DFT results

[r2SCAN] ScZr2Mn (space group I4/mmm): absorptive part of the interband relative permittivity at 0.5 eV = 78, absorptive part of the interband relative permittivity at 0.75 eV = 49, absorptive part of the interband relative permittivity at 1 eV = 32, absorptive part of the interband relative permittivity at 1.25 eV = 34, absorptive part of the interband relative permittivity at 1.5 eV = 29, absorptive part of the interband relative permittivity at 2 eV = 27